Computed values

r2SCAN gives orthorhombic InAlN2 (space group Pmc21, No. 26) (absolute temperature 300 K) a cubic anharmonicity of the forces at classical thermal amplitudes as a percentage of the harmonic term of 14, a percentage contribution of four-phonon processes to the scattering of heat-carrying phonons of 4 and a percentage contribution of tunneling to thermal conductivity of 0.00.
r2SCAN gives monoclinic Cu2GaAlSe2S2 (space group C2, No. 5) (absolute temperature 600 K) a cubic anharmonicity of the forces at classical thermal amplitudes as a percentage of the harmonic term of 29, a percentage contribution of four-phonon processes to the scattering of heat-carrying phonons of 22 and a percentage contribution of tunneling to thermal conductivity of 6.